Q: What does r²SCAN give for Ag4Br3F2 (C2/c)?
A: The net magnetic moment per formula unit is 0.00 μB.

Task: estimate the r²SCAN result for monoclinic Sc$_2$S$_3$ (scandium sesquisulfide) (C2/m).
Answer: net magnetic moment per formula unit 0.00 μB

Task: estimate the r²SCAN result for YZrN2 (R-3m).
Answer: net magnetic moment per formula unit 0.00 μB

Task: estimate the HSEsol result for Co3GeAl2 (P4/mmm) (remark: another spin order may be lower).
Answer: net magnetic moment per formula unit 1.92 μB

Task: estimate the r2SCAN+rVV10 result for monoclinic Au1 Cd1 Cl1 Se1 (C2/m).
Answer: net magnetic moment per formula unit 0.00 μB

Task: estimate the r²SCAN result for tetragonal Pt2 S4 U1 (I4$_1$/a).
Answer: net magnetic moment per formula unit 2.00 μB

Task: estimate the PBE result for hexagonal Au2 Ba1 Ge2 Y1 (P$\bar{6}$m2).
Answer: net magnetic moment per formula unit 0.00 μB

Task: estimate the r²SCAN result for monoclinic Ba3 O6 Tc1 (C2/m) (remark: the magnetic order is undecided).
Answer: net magnetic moment per formula unit 0.00 μB

Task: estimate the r2SCAN+rVV10 result for TlP (P212121).
Answer: net magnetic moment per formula unit 0.00 μB

Task: estimate the r²SCAN result for orthorhombic B3 Ba1 Ir5 (Fmmm).
Answer: net magnetic moment per formula unit 0.00 μB

Q: What does r2SCAN+rVV10 give for orthorhombic Ge2 Nb1 Sc1 (Pmn2$_1$)?
A: The net magnetic moment per formula unit is 0.00 μB.

Q: What does r2SCAN+rVV10 give for hexagonal Ba1 Bi1 Pt1 (P6$_3$/mmc)?
A: The net magnetic moment per formula unit is 0.26 μB.

Q: What does r²SCAN give for monoclinic C3 Hf1 Ti5 (C2/m)?
A: The net magnetic moment per formula unit is 0.00 μB.

Q: What does PBEsol give for Ti13Nb4O4N15 (P-3m1)?
A: The net magnetic moment per formula unit is 0.00 μB.

Task: estimate the r²SCAN result for zirconium tin carbide MAX phase.
Answer: net magnetic moment per formula unit 0.00 μB

Q: What does r²SCAN give for cubic Li1 Rh4 Sb4 V3 (P$\bar{4}$3m)?
A: The net magnetic moment per formula unit is 0.00 μB.

Q: What does r²SCAN give for Ag2Zn2TeO6 (C2/m)?
A: The net magnetic moment per formula unit is 0.00 μB.

Task: estimate the r2SCAN+rVV10 result for tetragonal Hf1 La1 Sb1 (I4/mmm).
Answer: net magnetic moment per formula unit 0.00 μB

Q: What does PW91 give for trigonal Cr1 Sb2 Zr1 (P$\bar{3}$m1) (remark: not the ground state)?
A: The net magnetic moment per formula unit is 3.27 μB.

Task: estimate the r2SCAN+rVV10 result for BaAuTeCl (P4/nmm).
Answer: net magnetic moment per formula unit 0.00 μB

Q: What does AM05 give for cubic rubidium hexafluoromanganate(IV)?
A: The net magnetic moment per formula unit is 3.00 μB.

Q: What does HSE06 give for orthorhombic B2 Ca1 Ga2 O7 (Ama2)?
A: The net magnetic moment per formula unit is 0.00 μB.

Q: What does r²SCAN give for BaNb2Co2As4 (Imma)?
A: The net magnetic moment per formula unit is 0.00 μB.

Q: What does r²SCAN give for tetragonal Ga5 Mo1 (I4/m)?
A: The net magnetic moment per formula unit is 0.00 μB.